Calculated properties

Within rev-vdW-DF2, In2(NO2)Cl5 (space group Amm2, no. 38) is found to have a cell volume V of 468.8 Å³ and a number of formula units Z of 2. Within r2SCAN+rVV10, titanium(II) selenide (TiSe) (space group P-6m2, no. 187) is found to have a unit-cell volume (2 atoms) of 34.01 Å³.